Simulation summary

Li4MnNb2WO12 (space group P1, triclinic) | r²SCAN+U | distance to the next valence band of its spin 0.01 eV
KSn2VBr8 (space group P-1) | r²SCAN+U+rVV10 | distance to the next valence band of its spin 0.02 eV
CeAgH2Br8 (space group P-1, triclinic) | r²SCAN+rVV10 | distance to the next valence band of its spin 0.01 eV
Li3CrH7 (space group Cm, monoclinic) | r²SCAN | distance to the next valence band of its spin 0.00 eV
VSbO2Cl (space group P21/m) | r²SCAN+U | distance to the next valence band of its spin 0.23 eV
NaGdSe2 (space group R-3m, rhombohedral) | r²SCAN+rVV10 | distance to the next valence band of its spin 0.00 eV
C8H9F8N4NiP (space group C2/c, monoclinic) | r²SCAN+rVV10 | distance to the next valence band of its spin 0.00 eV
Cs3TlMn2Br8 (space group P-3m1, trigonal) | r²SCAN+U+rVV10 | distance to the next valence band of its spin 0.25 eV
CsCuFe2Cl8 (space group C2/m, monoclinic) | r²SCAN+U+rVV10 | distance to the next valence band of its spin 0.02 eV
Na3Cr2TiS6 (space group C2/m, monoclinic) | r²SCAN | distance to the next valence band of its spin 1.12 eV
Rb2Ce2USe6 (space group C2/m, monoclinic) | r²SCAN+rVV10 | distance to the next valence band of its spin 0.00 eV | distance to the valence top of the other spin 1.62 eV
CuMg30VO32 (space group Pmmm) | r²SCAN+U | distance to the next valence band of its spin 0.22 eV | distance to the valence top of the other spin 0.02 eV
Sr2CrTiO6 (space group C2/m) | r²SCAN+U | distance to the next valence band of its spin 0.01 eV
AcGaRuO6 (space group P-31c, trigonal) | r²SCAN | distance to the next valence band of its spin 0.00 eV
Tl5CrBr8 (space group Cmmm, orthorhombic) | r²SCAN+U+rVV10 | distance to the next valence band of its spin 0.00 eV
LaCmO2Cl2 (space group P4mm, tetragonal) | r²SCAN | distance to the next valence band of its spin 0.01 eV